Computed values

| Formula | Symmetry | System | Functional | Result |
|---|---|---|---|---|
| Hf3Fe | Immm | - | r²SCAN | PDOS(E_F) of hafnium 5d orbitals per eV per atom of Hf 0.62; PDOS(E_F) of iron 3d orbitals per eV per atom of Fe 0.42 |
| Ag2CdSe4Si | I-42m | Si vacancy defect (VSi) | HSE06 | (2+/+) double donor level above the valence band 0.51 eV; (2+/+) double donor level below the conduction band 0.89 eV; (+/0) donor level above the valence band 0.79 eV; (+/0) donor level below the conduction band 0.61 eV; (0/2-) transition level above the valence band 1.10 eV; (0/2-) transition level below the conduction band 0.30 eV |
| Ba2Bi2CaCuF14 | C2/c | - | r2SCAN+U | Ca NQCC (absolute value) 2.58 MHz; highest ν_NQR(Ca) 0.546 MHz; EFG tensor eigenvalue V_zz for Bi 14.0 ×10²¹ V/m²; Bi quadrupolar asymmetry parameter η_Q 0.57; Bi NQCC (absolute value) 143 MHz; highest ν_NQR(Bi) 23.1 MHz |
| Ag3O8P2 | P-1 | - | r²SCAN | DOS at the Fermi level 0.092 per eV per atom |
| AgCa6RhSr2 | Fm-3m | - | r²SCAN | plasma energy ħω_p 3.18 eV; square root of the mean-square Fermi velocity 5.38 ×10⁵ m/s; ρλ 27.3 ×10⁻¹⁶ Ω m²; degree of spin polarization of the current -24 % |
| lanthanum indate (100) with a gold (111) overlayer | - | - | r2SCAN+rVV10 | interface spacing 2.15 Å |
| Ca2Ni | C2/m | - | r2SCAN+rVV10 | Ni local moment 0.12 Bohr magnetons |
| CaIn7 | Fm-3m | - | r²SCAN | elastic stiffness C11 57.2 GPa; elastic stiffness C12 34.3 GPa; elastic stiffness C44 13.9 GPa |
| Mg2S3Zn | P-3m1 | - | HSE12s | calculated E_g (direct) 3.396 eV |
| AgF5Hf | Immm | hole transport | r2SCAN + spin-orbit coupling | Seebeck coefficient at 900 K and a carrier concentration of 1e+18 cm⁻³ 826 uV/K; Seebeck coefficient at 900 K and a carrier concentration of 1e+19 cm⁻³ 628 uV/K; Seebeck coefficient at 900 K and a carrier concentration of 1e+20 cm⁻³ 429 uV/K; Seebeck coefficient at 900 K and a carrier concentration of 1e+21 cm⁻³ 227 uV/K |
| ZrPdGa | P-6m2 | - | r²SCAN | mean atomic volume 17.2 A^3/atom |
| tin sesquiselenide (Sn2Se3) | R-3c | - | r2SCAN+rVV10 | CIE L* 69; CIELAB a* (+ red, − green) -3; b* coordinate in CIELAB colour space -1; CIELAB chroma 3 |
| CaRuS6Sr2 | I4/m | - | HSE06 | softest optical mode frequency at q = 0 (negative if unstable) -60.11 cm⁻¹ |
| AlCsTe3 | P2_1/c | - | r2SCAN+rVV10 | energy above the convex hull 8 meV per atom; cohesive energy E_c 3.20 eV atom⁻¹; density ρ 4.59 g/cm^3; formation energy E_f calculated with spin–orbit coupling (SOC) -0.785 eV atom⁻¹ |
| C5Ta6 | C2/m | - | r²SCAN | average DOS within approximately ±0.4 eV of the Fermi level 0.306 states/eV per atom |
| AlPt12Si3 | P4/mmm | - | r²SCAN | mean atomic volume 14.6 A^3/atom |